Computed values

With PBEsol, we obtain for Nb2Co2GaAs [I-42d] a harmonic mean of the directional hole effective masses of 0.387 m0.
Calculations on N_O in Ba4Ga2O7 [P21/c] (site 2a at 0 0 0) with r2SCAN with HSE06 band edges yield a luminescence band width at 300 K for capture of an electron by the defect with charge 0 of 0.62 eV.
Calculations on Na2Li2SrBi2 [R-3m] with r2SCAN shifted to the HSE06 gap with spin–orbit coupling yield a computed absorption onset relative to the band gap of 0.35 eV, a direct-transition absorption onset at α = 10 × 10⁴ cm⁻¹ of 1.77 eV, an absorption coefficient at 589 nm from direct transitions of 33 per μm and an ideal solar cell efficiency η (thickness L = 0.5 μm, direct absorption) of 5.9 %.
With r2SCAN+rVV10 shifted to the HSE06 gap, we obtain for RbMg2TlBi2 [P4mm] a computed absorption onset relative to the band gap of 0.48 eV, a direct-transition absorption onset at α = 10 × 10⁴ cm⁻¹ of 1.43 eV, an absorption coefficient at 589 nm from direct transitions of 49 per μm and an ideal solar cell efficiency η (thickness L = 0.5 μm, direct absorption) of 15.1 %.
Calculations on V3C2N [Immm] (+1% biaxial strain in the (001) plane) with HSE06 yield a lowest zone-centre optic mode frequency (negative when imaginary) of -176.2 cm⁻¹.
Calculations on Be3PbS4 [P-43m] with PBEsol+D3(BJ) yield an electron effective mass of 0.70 m0.
Calculations on BaMgRuP [P4/nmm] with r2SCAN+rVV10 yield an average Bader volume per Ba atom of 30.9 Å³, an average Bader volume per Mg atom of 34.6 Å³, an average Bader volume per Ru atom of 16.8 Å³ and an average Bader volume per P atom of 21.6 Å³.
With r2SCAN, we obtain for Hf4CN2 [C2/m] a bare intraband plasma frequency ħω_p of 3.86 eV, a smallest principal Drude plasma energy ħω_p of 3.43 eV, a lowest plasmon frequency of 16.24 eV, a solar absorptance of an opaque sample of 50 %, a visible light transmission (VLT) through a 10 nm film of 33 % and a width of the energy range where the principal components of Re ε differ in sign of 0.00 eV.
Calculations on Cs2RbCrH6 [Fm-3m] with r2SCAN yield an average chromium spin moment with its induced spin polarisation included of 3 μB.
With r2SCAN, we obtain for Pd5In2Ga [Pbam] a lightness in the CIE L*a*b* color space of 80, a color coordinate a* of 2, a CIELAB b* (+ yellow, − blue) of 6 and a CIELAB chroma C* of 6.
Calculations on Ca3CoIrO6 [C2/c] with r2SCAN+U yield an rms vibrational amplitude of Ca in the a direction at 298 K of 0.083 angstrom, a √⟨u_b²⟩ of Ca at 298 K of 0.081 angstrom, a Ca c-axis RMS displacement at 298 K of 0.080 angstrom, an rms vibrational amplitude of Co in the a direction at 298 K of 0.103 angstrom, a √⟨u_b²⟩ of Co at 298 K of 0.088 angstrom and a Co c-axis RMS displacement at 298 K of 0.101 angstrom.
Calculations on Ba6AsS2I3 [C2/m] with r2SCAN+rVV10 yield a S quadrupolar coupling constant C_Q (absolute value) of 1.22 MHz and a highest S NQR frequency of 0.610 MHz.